Computed values

## monoclinic ZrO<sub>2</sub>, F–Hf complex (F<sub>i</sub>–Hf<sub>Zr</sub>)
hybrid DFT (HSE06) results
remark: Hf_Zr–F_i can rearrange into a lower defect; the host may rearrange around F_i(0); F_i can rearrange into a lower defect
association energy (isolated defects minus complex) for neutral defects: -0.12 eV

## monoclinic HfO<sub>2</sub>, S–Ca complex (S<sub>O</sub>–Ca<sub>Hf</sub>)
hybrid DFT (HSE06) results
remark: the host may rearrange around Ca_Hf–S_O(+6); Ca_Hf–S_O(+6) may not be converged; the host may rearrange around Ca_Hf(0); the host may rearrange around S_O(+6); S_O(+6) may not be converged
association energy (isolated defects minus complex) for Ca<sub>Hf</sub><sup>×</sup> + S<sub>O</sub><sup>••••••</sup> → (Ca<sub>Hf</sub>–S<sub>O</sub>)<sup>••••••</sup>: 1.85 eV

## hafnium zirconium oxide HfZrO<sub>4</sub> [Pc], La–C complex (La<sub>Zr</sub>–C<sub>O</sub>), ordered mixed crystal
hybrid DFT (HSE06) results
association energy (isolated defects minus complex) for Fermi level at the conduction band minimum: -0.87 eV
association energy (isolated defects minus complex) for neutral defects: 3.11 eV